Q: What does r2SCAN+DMFT at 600 K with a fixed double counting, paramagnetic give for Hf2Ti3C4 (C2/m, No. 12)?
A: The paramagnet's gap by DMFT is 0.0 eV, the mass enhancement by DMFT is 1.06, the electronic heat capacity coefficient γ by DMFT, per formula unit is 5.6 mJ/(mol K²), the instantaneous local moment by DMFT is 1.5 μB and the lasting local moment by DMFT is 0.08 μB.

Task: estimate the HSE result for the AlInP2(112) [P-4m2] [zincblende (110)]/Si(110) [Fd-3m] interface, fit 2 (remark: not checked against measurements).
Answer: valence offset (film less substrate) -0.47 eV and conduction offset (film less substrate) 0.58 eV

Q: What does HSE give for Tl2HgUI6 (P1, No. 1)?
A: The sizes of the largest moments within atomic spheres (U) is 2.04 μB.

Q: What does r²SCAN give for YCrO4F (C2/m, No. 12)?
A: The density is 3.56 g/cm³, the energy above competing phases is 4 meV/atom and the cohesive energy is 5.70 eV/atom.

Task: estimate the r2SCAN+U result for the (10-1) surface of Rb4Fe2O5 (C2/c) (ending in Rb over half a plane of O and Rb2Fe2O3).
Answer: moment within spheres of topmost atoms (Fe) 3.61 μB

Q: What does r2SCAN+U give for Sr2Cu(SeO3)2Cl2 (P2_1/c, No. 14)?
A: The electrons per atom (filled shells, O 2p) is 5.0 and the band centre from the valence band top (filled shells, O 2p) is -2.94 eV.

Task: estimate the PBEsol+DMFT result for MnNiSeS3 (Cm, No. 8).
Answer: largest lasting moment of a d shell in the paramagnet 3.029 μB and largest instantaneous moment of a d shell 3.304 μB

Q: What does r²SCAN give for Ni3AgN (Pm-3m)?
A: The volume is 10.9 Å³ per atom.